Calculated properties

ZrWC2 (#187); PET-OMat-S (machine-learned potential); C44 114.1 GPa; ν (Hill average) 0.282; speed of sound (longitudinal, polycrystalline) 6.444 km s⁻¹; polycrystalline transverse sound velocity 3.551 km s⁻¹; Debye temperature from elastic constants 522.2 K
LuAg2 (I4/mmm); PET-OMAD-S (machine-learned potential); C44 42.57 GPa; ν (Hill average) 0.328
YRu2Si2 (#139); PET-OMAD-S (machine-learned potential); C44 69.35 GPa; ν (Hill average) 0.290; speed of sound (longitudinal, polycrystalline) 5.861 km s⁻¹; polycrystalline transverse sound velocity 3.189 km s⁻¹; Debye temperature from elastic constants 418.4 K
KYSe2 (R-3m); PET-OMAD-S (machine-learned potential); C44 24.87 GPa; ν (Hill average) 0.242; speed of sound (longitudinal, polycrystalline) 4.123 km s⁻¹; polycrystalline transverse sound velocity 2.405 km s⁻¹; Debye temperature from elastic constants 261.3 K